When the point defect $\mathrm{Si_{V}}$ in Mg$_{3}$V$_{2}$O$_{8}$ [R$\bar{3}$m] is calculated with r2SCAN with HSE06 band edges (remark: further charges may be stable), the FWHM at 300 K of the luminescence from electron capture by a centre of charge 0 is 0.55 eV.